Simulation summary

Sn4Ge6SiC in Cm | PET-MAD-S 1.6 (machine-learned potential) | cell volume 575.2 Å³ | number of formula units Z 2
Ta2Nb2N5 in Cm | GGA-PBEsol | cell volume 198.4 Å³ | number of atoms in the cell 18